Crystal & Space group & System & Method & E_vac − EF [eV] \\
\hline
CaRuCoSi2 & No. 119 & (100) slab, 6.0 Å thin film & WC & 3.88 \\
Sc2SiTe & No. 141 & (100) slab & DFT (r2SCAN) & 4.21 \\
V6O13 (hexavanadium tridecaoxide) & No. 69 & (115) slab, terminated by O (out of 5 O) over 4 O (out of 5 O) and V & DFT (r2SCAN) & 5.74 \\
ScAgGe & No. 189 & (10-10) slab, terminated by ScAgGe over Ag & DFT (r2SCAN) & 3.83 \\
LuB2C2 & P4/mbm & (100) surface, ending in half a plane of Lu over B & DFT (r2SCAN) & 2.54 \\
Sc3ZrSn2C2 & P3m1 & (10-11) surface, ending in Sc over C & DFT (r2SCAN) & 2.79 \\
TiFeSi & Amm2 & (010) surface, ending in Ti over Si & DFT (r2SCAN) & 3.91 \\
TiCo2Al3 & No. 123 & (110) slab, 9.9 Å thin film & DFT (r2SCAN) & 4.52 \\
ZrNb3Sn2C2 & No. 156 & (10-11) slab, terminated by Zr over C & DFT (r2SCAN) & 3.40 \\
Hg4CdTeSe4 & No. 119 & (101) slab, terminated by Te over Hg & r2SCAN+rVV10 & 5.38 \\
ZrS2 (zirconium(IV) sulfide) & - & substitutional vanadium on the zirconium site in a sheet, with 25% vanadium & DFT (r2SCAN) & 6.34 \\
B2 YCd & - & (100) slab, terminated by Cd over Y & DFT (r2SCAN) & 4.03 \\
Y6Sc7Te8Se6 & No. 148 & (3-1-24) slab & DFT (r2SCAN) & 2.87 \\
SrPtAs & No. 109 & (100) slab, 12.8 Å thin film & TM & 3.28 \\
Dy5Ge3C & No. 193 & (0001) slab & DFT (r2SCAN) & 2.54 \\
La2RhIn8 & No. 123 & (100) slab, terminated by La2RhIn3 over 5 In & DFT (r2SCAN) & 3.36 \\